First-principles data

According to rev-vdW-DF2, Ti₂CdBr₄ [C2/m, no. 12] has a unit-cell volume of 394.1 Å³ and a number of atoms in the cell of 14.